First-principles data

chalcopyrite CuAlTe<sub>2</sub> (110) deposited on tetragonal CsAuCl<sub>3</sub> (112) | r2SCAN+rVV10 | separation work 0.58 J/m2 | minimum distance across the interface d<sub>min</sub> 2.15 Å | potential step due to the interface dipole -0.77 eV